Calculated properties

r²SCAN+rVV10, harmonic gives monoclinic BiSb3Se6 [P2_1/m] a ratio of the upper to the lower edge of the first phononic band gap (r2SCAN with van der Waals correction, 1 if gapless) of 1, a r2SCAN-calculated energy of zero-point motion of 21.0 meV per atom and a S_vib(298 K, r2SCAN) of 440 J/(mol K).